When rhombohedral Ag₈LaSe₆ in R3̄ is calculated with DFT-r2SCAN, the DOS(E_F) is 0.47 per eV per atom.

We ran DFT-r2SCAN on Ag7PSe6 in P213 and found that its m*_DOS (electrons) is 0.17 m₀, its effective conduction band density of states (300 K) is 1.8e+18 per cm³, its energy difference between the first and second conduction bands is 0.27 eV, its effective mass of holes is 1.9 m₀, its m*_DOS,h is 2.9 m₀ and its valence band effective density of states N_v at 300 K is 1.2e+20 per cm³.

We ran r²SCAN+U on orthorhombic PuGaO₃ in Pnma and found that its μ_0M is 1.01 T.

When I_Te in rock-salt lead telluride in Fm3̄m (optimal growth conditions for forming the defect) is calculated with r²SCAN+rVV10 with HSE06 band edges, the E_f(q = +1, E_F = E_VBM) is -0.64 eV and the E_f(q = 0, E_F = E_VBM) is 0.51 eV.

We ran DFT-r2SCAN on the (11-20) surface of SrHOBr in P63mc (6.2 Å film) and found that its surface electron affinity χ is 1.4 eV.

When monoclinic WCu₃KS₄ in P2₁ (gap: HSE06, wavelength: 589, thickness: 500) is calculated with r²SCAN with independent particles and HSE06's gap, at long wavelengths, the zero-frequency IPA refractive index n(0) is 2.46 and the long-wavelength birefringence in the independent-particle approximation is 0.335.

We ran DFT-r2SCAN on MgNb2O6 in P21/c and found that its average partial charge on magnesium by Bader partitioning is 1.76 e, its average partial charge on niobium by Bader partitioning is 2.87 e and its average partial charge on oxygen by Bader partitioning is -1.25 e.

We ran DFT-r2SCAN on Pt2TiSi in Cmcm and found that its average partial charge on platinum by Bader partitioning is -1.28 e, its average partial charge on titanium by Bader partitioning is 1.59 e and its average partial charge on silicon by Bader partitioning is 0.97 e.

We ran DFT-r2SCAN on orthorhombic Ga₂SrB₂O₇ in Cmcm and found that its B–O nearest-neighbor distance is 1.35 Å, its Ga–O nearest-neighbor distance is 1.84 Å and its Sr–O nearest-neighbor distance is 2.59 Å.

We ran r²SCAN+rVV10 on tetragonal AgAlSe₂(101) with a tetragonal AgGaSe₂(101) overlayer and found that its interfacial work of separation is 1.08 J/m², its distance between the closest film and substrate atoms is 2.39 Å and its potential energy step across the interfacial dipole layer is -0.31 eV.

When hexagonal ordered Mg₀.₆₂₅Hg₀.₃₇₅ in P6₃/mcm is calculated with DFT-r2SCAN, the Hg 5d contribution to N(E_F) in states per eV per Hg atom is 0.006.

When the (110) tetragonal AlSmSrO₄ surface in I4mm is calculated with DFT-r2SCAN (remark: 4f levels left out), the surface ionization energy is 5.8 eV.

When interstitial H in SnGe3O8 in Immm is calculated with DD-RSH-CAM, the (+1/0) thermodynamic transition level above the valence band edge is 4.64 eV and the (+1/0) thermodynamic transition level below the conduction band edge is 0.02 eV.

When Mn2HfZr2S8 in C2/m is calculated with OFR2, the density of states within about 0.4 eV of the Fermi energy is 0.165 states/eV per atom, the spin polarization P close to the Fermi level is 14.00 % and the maximum site-projected spin moment is 4.161 μB.

We ran r²SCAN+rVV10 on orthorhombic PtLa₄Te₃ in Cmmm and found that its unscreened Drude plasma frequency ħω_p is 2.31 eV, its lowest bare plasma energy over all polarisations is 1.54 eV, its lowest bulk plasmon energy is 13.47 eV, its α_s (opaque sample) is 63 %, its VLT (10 nm film) is 68 % and its energy width ΔE of the hyperbolic window is 0.00 eV.

We ran r²SCAN+U+rVV10 on monoclinic Fe₂CuRbBr₈ in C2/m and found that its formation energy per atom is -0.8 eV per atom.